Simulation summary

Crystal  Symmetry  Case  Method  Remark  Result
V$_{2}$BaTeO$_{8}$  P2$_{1}$/c  La replacing Ba (La$_\text{Ba}$)  r2SCAN with HSE06 band edges  further charges may be stable  ZPL energy for hole capture by the 0 charge state 2.54 eV; lattice relaxation energy for hole capture by the 0 charge state 0.99 eV; average phonon energy for hole capture in charge state 0 69 meV; luminescence band maximum for radiative capture of a hole by the defect with charge 0 1.55 eV; luminescence band width at room temperature for capture of a hole by the defect with charge 0 0.66 eV
Aurivillius-phase Ta$_{2}$Bi$_{2}$SrO$_{9}$  Cmc2$_{1}$  N replacing O (N$_\text{O}$), 8b position, fractional coordinates 0.16, 0.32, 0.48  r2SCAN with HSE06 band edges  further charges may be stable  0–0 transition energy for electron capture starting from charge state 0 2.28 eV; reorganisation energy λ for electron capture by a centre of charge 0 1.16 eV; avg. phonon energy (e⁻ capture at q = 0) 50 meV; lower-bound estimate of the Huang–Rhys parameter S for electron trapping in charge state 0 23.2; classical ΔE$_{b}$ for nonradiative electron capture at charge 0 0.27 eV; photoluminescence peak energy for radiative recombination of a conduction-band electron with the defect in charge state 0 1.11 eV
Al$_{10}$ZnO$_{16}$  R3m  N replacing O (N$_\text{O}$), 9b position, fractional coordinates 0.15, 0.85, 0.27  r2SCAN with HSE06 band edges  further charges may be stable  0–0 transition energy for electron capture starting from charge state 0 4.37 eV; reorganisation energy λ for electron capture by a centre of charge 0 1.52 eV; avg. phonon energy (e⁻ capture at q = 0) 77 meV; lower-bound estimate of the Huang–Rhys parameter S for electron trapping in charge state 0 19.7; classical ΔE$_{b}$ for nonradiative electron capture at charge 0 1.33 eV; photoluminescence peak energy for radiative recombination of a conduction-band electron with the defect in charge state 0 2.85 eV
CdAg$_{2}$SiSe$_{2}$S$_{2}$  C2  F replacing S (F$_\text{S}$)  r2SCAN with HSE06 band edges  -  ZPL energy for hole capture by the -1 charge state 1.12 eV; lattice relaxation energy for hole capture by the -1 charge state 0.28 eV; average phonon energy for hole capture in charge state -1 26 meV; lower limit on the Huang–Rhys factor for hole capture by a center of charge -1 10.9; classical energy barrier for hole capture by multiphonon emission at charge -1 0.62 eV; luminescence band maximum for radiative capture of a hole by the defect with charge -1 0.84 eV
V$_{2}$O$_{9}$Se$_{2}$  P2$_{1}$/c  H interstitial (H$_\text{i}$)  r2SCAN+rVV10 with HSE06 band edges  further charges may be stable  ZPL energy for hole capture by the 0 charge state 2.40 eV; lattice relaxation energy for hole capture by the 0 charge state 0.65 eV; average phonon energy for hole capture in charge state 0 82 meV; lower limit on the Huang–Rhys factor for hole capture by a center of charge 0 7.9; classical energy barrier for hole capture by multiphonon emission at charge 0 1.18 eV; luminescence band maximum for radiative capture of a hole by the defect with charge 0 1.75 eV
Ba$_{7}$ZrB$_{6}$O$_{18}$  R-3  Ba on the Zr site (Ba$_\text{Zr}$)  r2SCAN with HSE06 band edges  further charges may be stable  0–0 transition energy for electron capture starting from charge state -1 3.95 eV; reorganisation energy λ for electron capture by a centre of charge -1 1.02 eV; avg. phonon energy (e⁻ capture at q = -1) 74 meV; classical ΔE$_{b}$ for nonradiative electron capture at charge -1 2.09 eV; photoluminescence peak energy for radiative recombination of a conduction-band electron with the defect in charge state -1 2.93 eV; emission bandwidth at room temperature for electron capture by a center of charge -1 0.69 eV
Pb2NbO2(SeO3)2Cl  P21  Pb on Nb's site  r2SCAN with HSE06 band edges  further charges may be stable  0–0 transition energy for electron capture starting from charge state 0 2.54 eV; reorganisation energy λ for electron capture by a centre of charge 0 1.05 eV; avg. phonon energy (e⁻ capture at q = 0) 44 meV; lower-bound estimate of the Huang–Rhys parameter S for electron trapping in charge state 0 23.7; classical ΔE$_{b}$ for nonradiative electron capture at charge 0 0.54 eV; photoluminescence peak energy for radiative recombination of a conduction-band electron with the defect in charge state 0 1.50 eV
RbZn$_{2}$HP$_{2}$O$_{8}$  P-1  O self-interstitial (O$_\text{i}$)  r2SCAN with HSE06 band edges  -  0–0 transition energy for electron capture starting from charge state -1 1.86 eV; reorganisation energy λ for electron capture by a centre of charge -1 1.72 eV; avg. phonon energy (e⁻ capture at q = -1) 81 meV; classical ΔE$_{b}$ for nonradiative electron capture at charge -1 0.00 eV
zinc-blende InP  F-43m  B on P's site  r2SCAN+rVV10 with HSE06 band edges  further charges may be stable  ZPL energy for hole capture by the -2 charge state 0.77 eV; lattice relaxation energy for hole capture by the -2 charge state 0.14 eV; average phonon energy for hole capture in charge state -2 29 meV; lower limit on the Huang–Rhys factor for hole capture by a center of charge -2 4.9; classical energy barrier for hole capture by multiphonon emission at charge -2 0.70 eV; luminescence band maximum for radiative capture of a hole by the defect with charge -2 0.63 eV
Ba$_{6}$SrZrB$_{6}$O$_{18}$  R-3  O vacancy defect (Vac$_\text{O}$), 18f site at (0.01, 0.26, 0.2)  r2SCAN with HSE06 band edges  -  ZPL energy for hole capture by the 0 charge state 3.25 eV; lattice relaxation energy for hole capture by the 0 charge state 1.08 eV; average phonon energy for hole capture in charge state 0 105 meV; luminescence band maximum for radiative capture of a hole by the defect with charge 0 2.17 eV; luminescence band width at room temperature for capture of a hole by the defect with charge 0 0.81 eV
Ag$_{3}$K$_{3}$As$_{2}$  R-3m  Gd replacing Ag (Gd$_\text{Ag}$)  r2SCAN+rVV10 with HSE06 band edges  -  ZPL energy for hole capture by the 0 charge state 1.14 eV; lattice relaxation energy for hole capture by the 0 charge state 0.14 eV; luminescence band maximum for radiative capture of a hole by the defect with charge 0 1.00 eV; luminescence band width at room temperature for capture of a hole by the defect with charge 0 0.20 eV
CdRb$_{2}$CsH$_{5}$  I4/mcm  Rb on the Cs site (Rb$_\text{Cs}$)  r2SCAN with HSE06 band edges  -  0–0 transition energy for electron capture starting from charge state +2 2.44 eV; reorganisation energy λ for electron capture by a centre of charge +2 0.85 eV; avg. phonon energy (e⁻ capture at q = +2) 118 meV; classical ΔE$_{b}$ for nonradiative electron capture at charge +2 0.75 eV; photoluminescence peak energy for radiative recombination of a conduction-band electron with the defect in charge state +2 1.59 eV; emission bandwidth at room temperature for electron capture by a center of charge +2 0.75 eV
Zn$_{2}$CdTe$_{3}$  Cc  F replacing Te (F$_\text{Te}$), Wyckoff position 4a (0.13, 0.26, 0.87)  r2SCAN+rVV10 with HSE06 band edges  -  0–0 transition energy for electron capture starting from charge state 0 1.30 eV; avg. phonon energy (e⁻ capture at q = 0) 9 meV; classical ΔE$_{b}$ for nonradiative electron capture at charge 0 0.00 eV
SiC  P3m1  vanadium replacing Si, Wyckoff site 1b, x = 1/3, y = 2/3, z = 0.6  r2SCAN with HSE06 band edges  -  ZPL energy for hole capture by the 0 charge state 1.52 eV; lattice relaxation energy for hole capture by the 0 charge state 0.34 eV; average phonon energy for hole capture in charge state 0 90 meV; lower limit on the Huang–Rhys factor for hole capture by a center of charge 0 3.7; classical energy barrier for hole capture by multiphonon emission at charge 0 1.04 eV; luminescence band maximum for radiative capture of a hole by the defect with charge 0 1.19 eV
rutile TiO$_{2}$  P4$_{2}$/mnm  Na replacing Ti (Na$_\text{Ti}$)  r2SCAN with HSE06 band edges  further charges may be stable  0–0 transition energy for electron capture starting from charge state +1 2.74 eV
sillenite Bi$_{12}$GeO$_{20}$  -  Bi vacancy defect (Vac$_\text{Bi}$)  r2SCAN with HSE06 band edges  further charges may be stable  0–0 transition energy for electron capture starting from charge state +1 2.43 eV; reorganisation energy λ for electron capture by a centre of charge +1 1.39 eV; avg. phonon energy (e⁻ capture at q = +1) 83 meV; classical ΔE$_{b}$ for nonradiative electron capture at charge +1 0.19 eV; photoluminescence peak energy for radiative recombination of a conduction-band electron with the defect in charge state +1 1.04 eV; emission bandwidth at room temperature for electron capture by a center of charge +1 0.83 eV
InTa(PO4)2(SO4)  Cc  F on O's site, site 4a at 0.49 0.4 0.68  r2SCAN with HSE06 band edges  further charges may be stable  ZPL energy for hole capture by the 0 charge state 3.64 eV; lattice relaxation energy for hole capture by the 0 charge state 1.08 eV; average phonon energy for hole capture in charge state 0 109 meV; classical energy barrier for hole capture by multiphonon emission at charge 0 1.51 eV; luminescence band maximum for radiative capture of a hole by the defect with charge 0 2.56 eV; luminescence band width at room temperature for capture of a hole by the defect with charge 0 0.82 eV
ZnCdTe$_{2}$  Cm  Te vacancy defect (Vac$_\text{Te}$), Wyckoff position 2a (0.31, 0, 0.32)  r2SCAN+rVV10 with HSE06 band edges  further charges may be stable  ZPL energy for hole capture by the +1 charge state 1.11 eV; average phonon energy for hole capture in charge state +1 9 meV; classical energy barrier for hole capture by multiphonon emission at charge +1 0.01 eV
Cu2MgSnTe4  I-4  Nd on Cu's site, site 2c at 0 0.5 0.25  r2SCAN+rVV10 with HSE06 band edges  further charges may be stable  ZPL energy for hole capture by the +1 charge state 0.36 eV; lattice relaxation energy for hole capture by the +1 charge state 0.23 eV; average phonon energy for hole capture in charge state +1 10 meV; lower limit on the Huang–Rhys factor for hole capture by a center of charge +1 23.6; classical energy barrier for hole capture by multiphonon emission at charge +1 0.02 eV
HfMo2O8  P-31c  O vacancy, site 12i at 0.16 0.5 0.13  r2SCAN+rVV10 with HSE06 band edges  further charges may be stable  ZPL energy for hole capture by the +1 charge state 3.16 eV; lattice relaxation energy for hole capture by the +1 charge state 1.26 eV; average phonon energy for hole capture in charge state +1 85 meV; lower limit on the Huang–Rhys factor for hole capture by a center of charge +1 14.9; classical energy barrier for hole capture by multiphonon emission at charge +1 0.71 eV; luminescence band maximum for radiative capture of a hole by the defect with charge +1 1.90 eV
HfTiO4  P-1  interstitial O  HSE06  -  0–0 transition energy for electron capture starting from charge state +1 3.76 eV; reorganisation energy λ for electron capture by a centre of charge +1 1.35 eV; photoluminescence peak energy for radiative recombination of a conduction-band electron with the defect in charge state +1 2.41 eV; emission bandwidth at room temperature for electron capture by a center of charge +1 0.78 eV
LaCN$_{2}$F  Cmcm  La vacancy defect (Vac$_\text{La}$)  r2SCAN with HSE06 band edges  further charges may be stable  0–0 transition energy for electron capture starting from charge state -2 2.72 eV; reorganisation energy λ for electron capture by a centre of charge -2 0.83 eV; avg. phonon energy (e⁻ capture at q = -2) 54 meV; lower-bound estimate of the Huang–Rhys parameter S for electron trapping in charge state -2 15.4; classical ΔE$_{b}$ for nonradiative electron capture at charge -2 1.07 eV; photoluminescence peak energy for radiative recombination of a conduction-band electron with the defect in charge state -2 1.89 eV
Sn$_{2}$ZnBeAs$_{4}$  I-4  Be vacancy defect (Vac$_\text{Be}$)  r2SCAN with HSE06 band edges  -  0–0 transition energy for electron capture starting from charge state 0 0.73 eV; reorganisation energy λ for electron capture by a centre of charge 0 0.99 eV
delta-GeS$_{2}$  I4$_{1}$/acd  Cr replacing Ge (Cr$_\text{Ge}$)  r2SCAN+rVV10 with HSE06 band edges  further charges may be stable  ZPL energy for hole capture by the -1 charge state 2.04 eV
GaAuS$_{2}$  Cc  Ga on the S site (Ga$_\text{S}$), Wyckoff position 4a (0.17, 0.38, 0.18)  r2SCAN with HSE06 band edges  further charges may be stable  0–0 transition energy for electron capture starting from charge state 0 1.18 eV; reorganisation energy λ for electron capture by a centre of charge 0 0.48 eV; avg. phonon energy (e⁻ capture at q = 0) 15 meV; lower-bound estimate of the Huang–Rhys parameter S for electron trapping in charge state 0 31.2; classical ΔE$_{b}$ for nonradiative electron capture at charge 0 0.25 eV; photoluminescence peak energy for radiative recombination of a conduction-band electron with the defect in charge state 0 0.70 eV
Sn$_{2}$BeMgAs$_{4}$  I-4  Mg vacancy defect (Vac$_\text{Mg}$)  r2SCAN+rVV10 with HSE06 band edges  -  ZPL energy for hole capture by the -1 charge state 0.84 eV; lattice relaxation energy for hole capture by the -1 charge state 0.54 eV
InGaAlSb3  Imm2  Ga vacancy  r2SCAN+rVV10 with HSE06 band edges  -  ZPL energy for hole capture by the 0 charge state 0.49 eV; lattice relaxation energy for hole capture by the 0 charge state 0.23 eV; average phonon energy for hole capture in charge state 0 13 meV; lower limit on the Huang–Rhys factor for hole capture by a center of charge 0 18.3; classical energy barrier for hole capture by multiphonon emission at charge 0 0.07 eV
AlGaO$_{3}$  R32  Pm replacing Ga (Pm$_\text{Ga}$)  r2SCAN with HSE06 band edges  further charges may be stable  0–0 transition energy for electron capture starting from charge state +1 4.93 eV; reorganisation energy λ for electron capture by a centre of charge +1 1.41 eV; avg. phonon energy (e⁻ capture at q = +1) 80 meV; lower-bound estimate of the Huang–Rhys parameter S for electron trapping in charge state +1 17.5; classical ΔE$_{b}$ for nonradiative electron capture at charge +1 2.21 eV; photoluminescence peak energy for radiative recombination of a conduction-band electron with the defect in charge state +1 3.53 eV
HfO2  P42/nmc  O vacancy  r2SCAN with HSE06 band edges  further charges may be stable  ZPL energy for hole capture by the 0 charge state 4.50 eV; lattice relaxation energy for hole capture by the 0 charge state 1.24 eV; average phonon energy for hole capture in charge state 0 45 meV; lower limit on the Huang–Rhys factor for hole capture by a center of charge 0 27.5; luminescence band maximum for radiative capture of a hole by the defect with charge 0 3.26 eV
half-Heusler TiPtGe  F-43m  N on Ge's site  r2SCAN with HSE06 band edges  -  0–0 transition energy for electron capture starting from charge state -1 0.88 eV; reorganisation energy λ for electron capture by a centre of charge -1 0.11 eV; photoluminescence peak energy for radiative recombination of a conduction-band electron with the defect in charge state -1 0.77 eV; emission bandwidth at room temperature for electron capture by a center of charge -1 0.17 eV
PoO$_{2}$  Fm-3m  Po self-interstitial (Po$_\text{i}$)  r2SCAN with HSE06 band edges  -  0–0 transition energy for electron capture starting from charge state +5 1.65 eV; reorganisation energy λ for electron capture by a centre of charge +5 0.20 eV; photoluminescence peak energy for radiative recombination of a conduction-band electron with the defect in charge state +5 1.45 eV; emission bandwidth at room temperature for electron capture by a center of charge +5 0.37 eV
MgBi$_{2}$O$_{6}$  P4$_{2}$/mnm  Cr replacing Mg (Cr$_\text{Mg}$)  r2SCAN with HSE06 band edges  further charges may be stable  0–0 transition energy for electron capture starting from charge state +3 0.58 eV; reorganisation energy λ for electron capture by a centre of charge +3 0.45 eV; avg. phonon energy (e⁻ capture at q = +3) 69 meV; lower-bound estimate of the Huang–Rhys parameter S for electron trapping in charge state +3 6.5; classical ΔE$_{b}$ for nonradiative electron capture at charge +3 0.01 eV